r²SCAN predicts that Y2Fe14B in P4_2/mnm has an energy above hull of 0.0 meV/atom, a cohesive energy of 4.78 eV/atom, a states at Fermi level of 0.34 per eV per atom, an unenhanced Sommerfeld coefficient of 13.6 mJ/(mol K²) and a density of 7.06 g/cm³. Experimentally, Y2Fe14B (P42/mnm) has a Sommerfeld coefficient of 86 mJ/(mol K²) (low-temperature specific heat) and a density of 7 g/cm³ (tetragonal).
r2SCAN+rVV10 predicts that LaMn4Se8 in R-3m has an energy above hull of 110 meV/atom, a cohesive energy of 4.02 eV/atom, a states at Fermi level of 0.52 per eV per atom, an unenhanced Sommerfeld coefficient of 16.0 mJ/(mol K²) and a density of 4.98 g/cm³.
r²SCAN predicts that BaAu2In2 in I4/mmm has an energy above hull of 10 meV/atom, a cohesive energy of 3.38 eV/atom, a states at Fermi level of 0.60 per eV per atom, an unenhanced Sommerfeld coefficient of 7.10 mJ/(mol K²), a density of 9.63 g/cm³ and a formation energy with spin-orbit coupling of -0.658 eV/atom.
r2SCAN+U gives V6O11 in Cmcm an energy above hull of 54 meV/atom, a states at Fermi level of 0.03 per eV per atom, an unenhanced Sommerfeld coefficient of 1.2 mJ/(mol K²) and a density of 4.29 g/cm³.
r²SCAN predicts that CaPt3As in P4/nmm has an energy above hull of 18 meV/atom, a cohesive energy of 5.20 eV/atom, a states at Fermi level of 0.56 per eV per atom, an unenhanced Sommerfeld coefficient of 6.55 mJ/(mol K²), a density of 12.57 g/cm³ and a formation energy with spin-orbit coupling of -0.759 eV/atom.
r²SCAN predicts that La2MoCrC3 in Cm has an energy above hull of 60 meV/atom, a cohesive energy of 5.89 eV/atom, a states at Fermi level of 0.52 per eV per atom, an unenhanced Sommerfeld coefficient of 8.68 mJ/(mol K²) and a density of 6.88 g/cm³.
r²SCAN predicts that Am2ON in R-3m has an energy above hull of 0.0 meV/atom, a cohesive energy of 5.16 eV/atom, a states at Fermi level of 0.62 per eV per atom, an unenhanced Sommerfeld coefficient of 5.88 mJ/(mol K²), a density of 13.43 g/cm³ and a formation energy with spin-orbit coupling of -2.148 eV/atom.
r²SCAN predicts that YPd6Sb4 in P-6m2 has an energy above hull of 83 meV/atom, a cohesive energy of 4.11 eV/atom, a states at Fermi level of 0.36 per eV per atom, an unenhanced Sommerfeld coefficient of 9.2 mJ/(mol K²), a density of 9.42 g/cm³ and a formation energy with spin-orbit coupling of -0.571 eV/atom.
r²SCAN predicts that Ti3Ta2Mn3 in Immm has an energy above hull of 64 meV/atom, a cohesive energy of 4.99 eV/atom, a states at Fermi level of 1.05 per eV per atom, an unenhanced Sommerfeld coefficient of 19.76 mJ/(mol K²), a density of 8.99 g/cm³ and a formation energy with spin-orbit coupling of -0.038 eV/atom.
r²SCAN gives Sc3HfZn2 in P4/mmm an energy above hull of 44 meV/atom, a cohesive energy of 3.80 eV/atom, a states at Fermi level of 0.86 per eV per atom, an unenhanced Sommerfeld coefficient of 12.18 mJ/(mol K²), a density of 6.11 g/cm³ and a formation energy with spin-orbit coupling of -0.241 eV/atom.
r²SCAN predicts that ScHfZr2P4 in P2/m has an energy above hull of 29 meV/atom, a cohesive energy of 5.96 eV/atom, a states at Fermi level of 0.40 per eV per atom, an unenhanced Sommerfeld coefficient of 7.44 mJ/(mol K²), a density of 5.99 g/cm³ and a formation energy with spin-orbit coupling of -1.541 eV/atom.
r2SCAN+U+rVV10 gives K2TlCuCl5 in P4/mmm an energy above hull of 38 meV/atom, a states at Fermi level of 0.25 per eV per atom, an unenhanced Sommerfeld coefficient of 5.22 mJ/(mol K²), a density of 3.69 g/cm³ and a formation energy with spin-orbit coupling of -1.460 eV/atom.